Simulation summary

| compound | space group | functional | result |
|---|---|---|---|
| Br4I2Rb2Tc | C2/m | r2SCAN+rVV10 | distance between the nearest technetium and bromine atoms 2.52 angstrom; distance between the nearest technetium and iodine atoms 2.74 angstrom; distance between the nearest rubidium and bromine atoms 3.66 angstrom |
| BPd3Pt | Imma | DFT (r2SCAN) | distance between the nearest palladium and boron atoms 2.07 angstrom; distance between the nearest platinum and boron atoms 2.08 angstrom |
| As2HfO8Ra | C2/m | DFT (r2SCAN) | distance between the nearest arsenic and oxygen atoms 1.66 angstrom; distance between the nearest hafnium and oxygen atoms 2.03 angstrom; distance between the nearest radium and oxygen atoms 2.88 angstrom |
| NaO6PtSr3 | R-3c | DFT (r2SCAN) | distance between the nearest platinum and oxygen atoms 2.01 angstrom; distance between the nearest sodium and oxygen atoms 2.37 angstrom; distance between the nearest strontium and oxygen atoms 2.53 angstrom |
| BiCr2O8Rb | Pnna | DFT (r2SCAN) | distance between the nearest chromium and oxygen atoms 1.61 angstrom; distance between the nearest bismuth and oxygen atoms 2.20 angstrom; distance between the nearest rubidium and oxygen atoms 2.88 angstrom |
| Bi2NpRb3Te6 | C2/m | r2SCAN+rVV10 | distance between the nearest bismuth and tellurium atoms 3.16 angstrom; distance between the nearest neptunium and tellurium atoms 3.18 angstrom; distance between the nearest rubidium and tellurium atoms 3.62 angstrom |
| C14H14N2Na2O5 | Pc | r2SCAN+rVV10 | distance between the nearest oxygen and hydrogen atoms 0.98 angstrom; distance between the nearest nitrogen and hydrogen atoms 1.01 angstrom; distance between the nearest carbon and hydrogen atoms 1.08 angstrom; distance between the nearest carbon and oxygen atoms 1.27 angstrom; distance between the nearest carbon and nitrogen atoms 1.37 angstrom; first-neighbor distance r(C–C) 1.38 angstrom |
| Mg4MnSe5 | C2/m | DFT (r2SCAN) | distance between the nearest magnesium and selenium atoms 2.73 angstrom; distance between the nearest manganese and selenium atoms 2.73 angstrom |
| AgAl3Au4La2 | P-4m2 | DFT (r2SCAN) | distance between the nearest gold and aluminum atoms 2.49 angstrom; distance between the nearest silver and gold atoms 2.70 angstrom; distance between the nearest lanthanum and gold atoms 3.38 angstrom |
| BrLuMoO4 | P-1 | DFT (r2SCAN) | distance between the nearest molybdenum and oxygen atoms 1.75 angstrom; distance between the nearest lutetium and oxygen atoms 2.20 angstrom; distance between the nearest lutetium and bromine atoms 2.83 angstrom |
| BNi6Zn2 | Fm-3m | DFT (r2SCAN) | distance between the nearest nickel and boron atoms 1.90 angstrom; distance between the nearest nickel and zinc atoms 2.57 angstrom |
| La2PdGa3 | P63/mmc | DFT (r2SCAN) | distance between the nearest palladium and gallium atoms 2.70 angstrom; first-neighbor distance r(La–La) 3.14 angstrom |
| AuCs4Sb | C2/c | DFT (r2SCAN) | first-neighbor distance r(Au–Au) 3.51 angstrom; distance between the nearest cesium and gold atoms 3.63 angstrom; distance between the nearest cesium and antimony atoms 3.87 angstrom |
| KNa2SbCl6 | R3 | r2SCAN+rVV10 | distance between the nearest antimony and chlorine atoms 2.61 angstrom; distance between the nearest sodium and chlorine atoms 2.71 angstrom; distance between the nearest potassium and chlorine atoms 3.04 angstrom |
| PY3 | Pnma | r2SCAN+rVV10 | distance between the nearest yttrium and phosphorus atoms 2.85 angstrom |
| Al2Pt9Zn | P4/mmm | DFT (r2SCAN) | distance between the nearest platinum and aluminum atoms 2.71 angstrom; first-neighbor distance r(Pt–Pt) 2.74 angstrom; distance between the nearest platinum and zinc atoms 2.75 angstrom |
| I7RbSn2Tl2 | Imm2 | r2SCAN+rVV10 | distance between the nearest tin and iodine atoms 2.89 angstrom; distance between the nearest thallium and iodine atoms 3.35 angstrom; distance between the nearest rubidium and iodine atoms 3.79 angstrom |
| NiFeSe4 | C2/m | r2SCAN+rVV10 | distance between the nearest nickel and selenium atoms 2.38 angstrom; distance between the nearest iron and selenium atoms 2.39 angstrom |
| La3Pd4 | R-3 | DFT (r2SCAN) | first-neighbor distance r(Pd–Pd) 2.91 angstrom; distance between the nearest lanthanum and palladium atoms 2.93 angstrom |
| Br4F2HfTl2 | C2/m | r2SCAN+rVV10 | distance between the nearest hafnium and fluorine atoms 1.96 angstrom; distance between the nearest hafnium and bromine atoms 2.63 angstrom; distance between the nearest thallium and fluorine atoms 2.89 angstrom |
| FLa6P5 | C2/m | r2SCAN+rVV10 | distance between the nearest lanthanum and phosphorus atoms 2.95 angstrom; distance between the nearest lanthanum and fluorine atoms 2.98 angstrom |
| RhS3Sb | P21/m | r2SCAN+rVV10 | distance between the nearest rhodium and sulfur atoms 2.36 angstrom; distance between the nearest antimony and sulfur atoms 2.47 angstrom |
| AgMg4Y5 | P4/mmm | DFT (r2SCAN) | distance between the nearest yttrium and silver atoms 3.17 angstrom; distance between the nearest yttrium and magnesium atoms 3.27 angstrom |
| Ag7Ga2Zn2 | Imm2 | DFT (r2SCAN) | distance between the nearest silver and gallium atoms 2.65 angstrom; distance between the nearest silver and zinc atoms 2.69 angstrom |